Simulation summary

At the r2SCAN level, Tb2Ti3Si4 in P41212 shows a Tb site magnetic moment without 4f moments of 0.04 μB.

At the r2SCAN level, DyTiGe (dysprosium titanium germanide) in P4/nmm shows a Dy site magnetic moment without 4f moments of -0.16 μB and a Ti site magnetic moment without 4f moments of 0.74 μB.